Simulation summary

Within HSE06 hybrid DFT, Fr4S5Se (space group No. 8) (remark: doubtful: it includes the strain energy of another functional's geometry) is found to have a Fr2Se3–Fr2S3 mixing energy (Cmc21 endmembers as reference) of 4.272 meV atom⁻¹.